DFT results

1. Nb₃Se₂Te₄ [P3m1, #156], external pressure of 4 GPa: HISS N(E) within ~0.2 eV of EF 0.759 states/eV per atom
2. Ag₂Ni₅ [I4/mmm, #139]: r2SCAN meta-GGA N(E) within ~0.2 eV of EF 0.994 states/eV per atom, degree of spin polarisation around EF -70.40 %, maximum site-projected spin moment 0.804 Bohr magnetons
3. CsCl-type PdCu: r2SCAN meta-GGA (remark: doubtful: the average over energy may be far from the value at the Fermi level itself, and can even change the other way) N(E) within ~0.2 eV of EF 0.875 states/eV per atom
4. MoNi4 [I4/m], +2% biaxial strain in the (110) plane: DFT-LDA N(E) within ~0.2 eV of EF 1.067 states/eV per atom
5. PtTe [R-3m], +1.2% uniaxial strain along [1-100]: HSE06+D3(BJ) N(E) within ~0.2 eV of EF 0.369 states/eV per atom, mean carrier speed at the Fermi energy 10.10 10⁵ m/s, strain energy Es 0.657 meV atom⁻¹, uniaxial stress (tension positive) 0.878 GPa
6. Ir₃Zn [P4/mmm, #123]: r2SCAN meta-GGA N(E) within ~0.2 eV of EF 0.639 states/eV per atom, mean carrier speed at the Fermi energy 5.437 10⁵ m/s
7. VCu [P4/mmm, #123], with the lattice vectors of VPt: HSE06 hybrid DFT N(E) within ~0.2 eV of EF 0.634 states/eV per atom, mean carrier speed at the Fermi energy 5.551 10⁵ m/s
8. B19 MoPt: r2SCAN meta-GGA N(E) within ~0.2 eV of EF 0.642 states/eV per atom, mean carrier speed at the Fermi energy 4.057 10⁵ m/s, polarization-averaged intraband plasma energy 5.195 eV, ρ0λ averaged over transport directions 10.02 10⁻¹⁶ Ω m²
9. MoPt2-type VNi₂, shear strain of +1.5% between the [010] and [100] directions: MS-PBEl N(E) within ~0.2 eV of EF 0.827 states/eV per atom, mean carrier speed at the Fermi energy 3.575 10⁵ m/s
10. La₄RhAg₂In [R-3m, #166], +3% (0001) biaxial strain: OFR2 N(E) within ~0.2 eV of EF 0.851 states/eV per atom
11. Zr₂WN₃ [Immm, #71]: AM05 N(E) within ~0.2 eV of EF 0.391 states/eV per atom
12. VW₂Si₆ [Immm, #71], -0.8% [100] uniaxial strain: r2SCAN meta-GGA N(E) within ~0.2 eV of EF 0.288 states/eV per atom, strain energy Es 0.734 meV atom⁻¹, uniaxial stress (tension positive) -2.238 GPa
13. silver gallate [I-42d, #122]: GGA-PBEsol N(E) within ~0.2 eV of EF 0.269 states/eV per atom
14. HfRuIr6 [P4/mmm]: r2SCAN meta-GGA N(E) within ~0.2 eV of EF 0.772 states/eV per atom
15. Hf₂ReMn₃ [R-3m, #166]: GGA-PBEsol N(E) within ~0.2 eV of EF 0.838 states/eV per atom, degree of spin polarisation around EF 29.89 %, isotropic shear modulus μ (Hill approximation) 83.96 GPa, Young's modulus (Voigt–Reuss–Hill average) 223.1 GPa, elastic constant C11 326.6 GPa, elastic constant C12 139.8 GPa
16. TiPdGe [P-62m, #189], +3.6% (0001) biaxial strain: rev-vdW-DF2 N(E) within ~0.2 eV of EF 0.460 states/eV per atom, strain energy Es 16.04 meV atom⁻¹, avg. in-plane stress (+ = tension) 4.090 GPa
17. V₄Cr [R-3m, #166], shear strain of +0.75% between the [11-20] and [0001] directions: HSE06 hybrid DFT N(E) within ~0.2 eV of EF 0.916 states/eV per atom, strain energy Es 0.119 meV atom⁻¹, τ_shear 0.423 GPa
18. Ba₂Nb₂Se₂OF₂ [I4/mmm, #139]: GGA-PBEsol (remark: doubtful) N(E) within ~0.2 eV of EF 0.472 states/eV per atom
19. TaNbMo2 [Cmm2]: HSE12s+SOC N(E) within ~0.2 eV of EF 0.625 states/eV per atom, mean carrier speed at the Fermi energy 6.159 10⁵ m/s
20. manganese aluminum [Pm-3m, #221]: HSE06 hybrid DFT N(E) within ~0.2 eV of EF 0.316 states/eV per atom, degree of spin polarisation around EF -34.46 %, maximum site-projected spin moment 3.461 Bohr magnetons [lab value: MnAl (τ, P4/mmm): ordered moment = 1.94 μB (for Mn)]
21. ZrIr₂Ga [P4/mmm, #123]: HSE06 hybrid DFT N(E) within ~0.2 eV of EF 0.247 states/eV per atom, isotropic shear modulus μ (Hill approximation) 92.25 GPa, Young's modulus (Voigt–Reuss–Hill average) 244.3 GPa, elastic constant C11 327.1 GPa, elastic constant C12 182.8 GPa, elastic constant C13 169.3 GPa
22. Nb₄Ir₅Zn [P4/mmm, #123], (1 0 1) surface, 8.5 Å thick film: HSE06 hybrid DFT N(E) within ~0.2 eV of EF 0.607 states/eV per atom
23. Ag₆AlSn₃ [Cm, #8]: DFT-LDA (remark: doubtful) N(E) within ~0.2 eV of EF 0.294 states/eV per atom
24. Ag₂In [C2/m, #12], with the lattice vectors of Mg₂In: optPBE-vdW N(E) within ~0.2 eV of EF 0.369 states/eV per atom